{"formula": "cubic LiTiFeGa", "sg": "F-43m", "xc": "DFT-r2SCAN", "unit cell volume (Z = 4) [Å³]": 218.1}
{"formula": "cubic Ni2Si3Ge", "sg": "Pn-3m", "xc": "DFT-r2SCAN", "volume of the conventional unit cell [Å³]": 163.3, "number of atoms in the cell": 12}
{"formula": "ZrOSe", "sg": "P4/nmm", "xc": "r2SCAN+rVV10", "unit cell volume (Z = 2) [Å³]": 102.0}
{"formula": "rhombohedral PbSnHg2Se4", "sg": "R3m", "xc": "DFT-PBEsol", "volume of the conventional unit cell (hexagonal axes) [Å³]": 599.1, "number of atoms in the cell": 24, "volume per atom [Å³]": 24.96}
{"formula": "Co2IrPt", "sg": "R-3m", "xc": "DFT-r2SCAN", "conventional cell volume (hexagonal axes, Z = 3) [Å³]": 157.7, "volume per atom [Å³]": 13.14}
{"formula": "trigonal Bi3Te2O", "sg": "P-3m1", "xc": "PBE+D4", "cell volume V (Z = 2) [Å³]": 337.9}
{"formula": "triclinic TlMg5Cd3Se9", "sg": "P1", "xc": "HSEsol", "unit cell volume (36 atoms) [Å³]": 982.4}
{"formula": "hexagonal CoPb8", "sg": "P-62m", "xc": "PET-OMat-S (machine-learned potential)", "unit-cell volume [Å³]": 263.3, "number of atoms in the cell": 9, "volume per atom [Å³]": 29.25}
{"formula": "tetragonal Co2Ni3Cu", "sg": "P4/mmm", "xc": "DFT-PBEsol", "unit cell volume [Å³]": 63.12, "number of formula units Z": 1, "volume per atom [Å³]": 10.52}
{"formula": "tetragonal HfTa2NbC4", "sg": "P4/mmm", "xc": "SevenNet-l3i5 (machine-learned potential)", "cell volume (8 atoms) [Å³]": 92.89, "volume per atom [Å³]": 11.61}
{"formula": "orthorhombic Co2Ni3Si10", "sg": "Immm", "xc": "PET-OMat-S (machine-learned potential)", "unit cell volume (Z = 2) [Å³]": 390.3}
{"formula": "monoclinic Ba2SrPbTe4", "sg": "P2/m", "xc": "DFT-r2SCAN", "conventional cell volume (8 atoms) [Å³]": 320.9, "volume per atom [Å³]": 40.12}
{"formula": "Cd4SSe3", "sg": "C2/m", "xc": "DFT-PBEsol", "unit-cell volume [Å³]": 347.4, "number of formula units Z": 2}
{"formula": "Sr2OsH6", "sg": "Fm-3m", "xc": "DFT-r2SCAN", "volume of the conventional unit cell [Å³]": 442.1, "number of formula units Z": 4}
{"formula": "orthorhombic YNiC2", "sg": "Amm2", "xc": "revPBE", "cell volume V (Z = 2) [Å³]": 99.60}
{"formula": "MgHfN2", "sg": "I41/amd", "xc": "optB88-vdW", "volume of the conventional unit cell [Å³]": 181.7, "number of formula units Z": 4}
{"formula": "AlGa3N3P", "sg": "Cm", "xc": "DFT-r2SCAN", "cell volume V [Å³]": 210.9, "number of atoms in the cell": 16}
{"formula": "monoclinic K6LaSb3", "sg": "C2/m", "xc": "r2SCAN+rVV10", "unit cell volume [Å³]": 1635, "number of atoms in the cell": 40, "volume per atom [Å³]": 40.87}
{"formula": "Ta3Al3C5", "sg": "P63/mmc", "xc": "DFT-r2SCAN", "unit cell volume [Å³]": 244.3, "number of atoms in the cell": 22, "volume per atom [Å³]": 11.10}
{"formula": "tetragonal LaAl2Sb", "sg": "P4/mmm", "xc": "DFT-r2SCAN", "conventional cell volume [Å³]": 96.47, "number of atoms in the cell": 4}
{"formula": "tetragonal NbSe4", "sg": "P4/mcc", "xc": "DFT-r2SCAN", "unit cell volume [Å³]": 228.2, "number of atoms in the cell": 10, "volume per atom [Å³]": 22.82}
{"formula": "SnGe5Si2", "sg": "Amm2", "xc": "r2SCAN+SOC", "unit cell volume [Å³]": 376.2, "number of formula units Z": 2, "volume per atom [Å³]": 23.51}
{"formula": "orthorhombic MoCr2InB4", "sg": "Pmmm", "xc": "DFT-HSE06", "unit cell volume [Å³]": 78.84, "number of atoms in the cell": 8}
{"formula": "trigonal NbW2Mo3C6", "sg": "P3m1", "xc": "MACE-MPA-0 (machine-learned potential)", "conventional cell volume [Å³]": 126.0, "number of atoms in the cell": 12}
{"formula": "orthorhombic MoRuB", "sg": "Pnma", "xc": "DFT-r2SCAN", "unit cell volume (Z = 4) [Å³]": 139.7, "volume per atom [Å³]": 11.64}
{"formula": "tetragonal Zn3SSe2", "sg": "I-4m2", "xc": "Stillinger-Weber (force field)", "volume of the unit cell (Z = 2) [Å³]": 262.7, "volume per atom [Å³]": 21.89}
{"formula": "cubic Ba4CrPa3O12", "sg": "Im-3m", "xc": "DFT-r2SCAN", "unit cell volume [Å³]": 657.6, "number of atoms in the cell": 40}
{"formula": "monoclinic In3GaSe4", "sg": "P21/m", "xc": "PBE+D3(BJ)", "cell volume V [Å³]": 451.2, "number of formula units Z": 2, "volume per atom [Å³]": 28.20}
{"formula": "27R-SiC", "sg": "R3m", "xc": "GFN1-xTB (tight binding)", "unit cell volume (hexagonal axes, 54 atoms) [Å³]": 609.8}
{"formula": "η-Cu2In", "sg": "P63/mmc", "xc": "PET-OMat-S (machine-learned potential)", "volume of the unit cell [Å³]": 92.30, "number of atoms in the cell": 6}
{"formula": "orthorhombic Gd3Ni2Pb", "sg": "Cmcm", "xc": "DFT-r2SCAN", "unit cell volume (Z = 4) [Å³]": 573.4}
{"formula": "HfMn2Pt9", "sg": "P4/mmm", "xc": "DFT-r2SCAN", "conventional cell volume [Å³]": 184.2, "number of atoms in the cell": 12}